Formula & Space group & Theory & Remark & Result \\
\hline
NaSc₆Hf₂N₉ & No. 160 & DFT (r2SCAN) & - & magnetic moment 0.00 μB/formula unit \\
LaBiAl₂O₆ & No. 146 & hybrid DFT (HSE06) & - & net moment per formula unit 0.00 μB \\
La₂CeAu₃Te₃ & No. 189 & DFT (PBE) & - & magnetic moment 0.00 μB/formula unit \\
Ba3In2I8 & C2 & r2SCAN+rVV10 & - & net moment per formula unit 0.00 μB \\
Bf-titanium monoboride & - & DFT (r2SCAN) & - & M_tot per f.u. 0.00 Bohr magnetons \\
Mn₂Ir₄P & No. 139 & DFT (r2SCAN) & - & magnetic moment per formula unit 0.00 μB \\
Fe6GaGe & P-6m2 & revTPSS & - & total spin moment 13.47 μB per formula unit \\
Tb₄ZnSi₃ & No. 25 & DFT (r2SCAN) & 4f moments left out; the magnetic order is undecided & net moment 0.03 μB/formula unit \\
Fe₂CTe & No. 26 & DFT (PBEsol) & another spin order may be lower & total spin moment 0.89 μB per formula unit \\
Mn₂CuNiSe₄ & No. 111 & mBEEF & doubtful; another spin order may be lower & magnetic moment 7.00 μB per formula unit \\
FePt₂Au & No. 123 & r2SCAN+SOC & - & net magnetic moment 3.81 μB per formula unit \\
Y₄ZnS₃ & No. 139 & DFT (r2SCAN) & - & net magnetic moment 0.00 μB per formula unit \\
HfZrIr2Sb2 & P-4m2 & DFT (r2SCAN) & - & net moment 0.00 μB/formula unit \\
NpPt2 & Fd-3m & hybrid DFT (HSE06) & another spin order may be lower & magnetic moment 4.04 μB per formula unit \\
USn3 & P4/mmm & WC & - & net magnetic moment 0.00 μB per formula unit \\
U₂Ir₂In & No. 127 & rev-vdW-DF2+SOC & other calculations of this phase find no net moment & M_tot per f.u. 0.88 Bohr magnetons \\
tetragonal bismuth chloride oxide & - & rev-vdW-DF2 & - & total magnetic moment 0.00 μB per formula unit \\
RbNbWO₆ & No. 46 & DFT (r2SCAN) & - & net magnetic moment 0.00 μB per formula unit \\
LiTa₂C₃ & No. 12 & DFT (r2SCAN) & - & M_tot per f.u. 0.00 Bohr magnetons \\
ThMnCoSi2 & I4/mmm & DFT (r2SCAN) & - & magnetic moment per formula unit 0.8 μB \\
ZrSnSb & P4/nmm & DFT (r2SCAN) & - & net magnetic moment 0.00 μB/formula unit \\
CsTi3Bi5 & P6/mmm & r2SCAN+D3 & - & magnetic moment 0.00 μB/formula unit \\
RbPuGeTe₃ & No. 11 & r2SCAN+rVV10 & - & magnetic moment 5.00 μB per formula unit \\
CsLiReCl₆ & No. 149 & r2SCAN+rVV10 & - & magnetic moment 0.00 μB/formula unit \\
TlCeIn₂Br₆ & No. 146 & r2SCAN+U & - & net magnetic moment 1.0 μB per formula unit \\
MoTeS & No. 160 & r2SCAN+rVV10 & - & magnetic moment per formula unit 0.00 μB \\
ScB12 & Fm-3m & r2SCAN+rVV10 & - & total spin moment 0.00 μB/formula unit \\
CaSi₂H₄I₂ & No. 156 & rev-vdW-DF2 & - & total spin moment 0.00 μB/formula unit \\
SrRh₂Sb₂ & No. 139 & DFT (PBEsol) & - & net magnetic moment 0.00 μB per formula unit \\
Eu₃SnI₈ & No. 166 & r2SCAN+rVV10 & - & magnetic moment 21.0 μB per formula unit \\
YGaSe₂ & No. 166 & DFT (r2SCAN) & - & net magnetic moment 0.00 μB per formula unit \\
CaLaAlO₄ & No. 63 & DFT (r2SCAN) & - & net magnetic moment 0.00 μB/formula unit \\